First-principles data

With HSE06 + SOC, we obtain for the junction between ZnCdSe (Zn content 31.25%) and MgSeTe (Te content 75%) on a (001) GaSb substrate an electron barrier from the first layer into the second of 1.38 eV, a hole barrier from the first layer into the second of -0.0864 eV, a calculated first layer's gap of 1.46 eV and a calculated second layer's gap of 2.76 eV.
With HSE06 + SOC, we obtain for the junction between SiGe (Ge content 50%) and SiGe (Ge content 75%) on a (001) Si0.5Ge0.5 substrate an electron barrier from the first layer into the second of 0.147 eV, a hole barrier from the first layer into the second of -0.267 eV, a calculated first layer's gap of 0.968 eV and a calculated second layer's gap of 0.848 eV.
With a dielectric-dependent hybrid + SOC, we obtain for the junction between β-(Al0.75Ga0.25)2O3 and β-AlIn0.5Ga0.5O3 on a (010) β-Al0.75Ga1.25O3 substrate an electron barrier from the first layer into the second of -1.62 eV, a calculated first layer's gap of 6.86 eV and a calculated second layer's gap of 5.19 eV.
Calculations on the junction between In0.1875Ga0.8125As0.375Sb0.625 and InAs on a (001) InAs substrate with HSE06 + SOC yield an electron barrier from the first layer into the second of -0.477 eV, a hole barrier from the first layer into the second of 0.465 eV, a calculated first layer's gap of 0.312 eV and a calculated second layer's gap of 0.300 eV.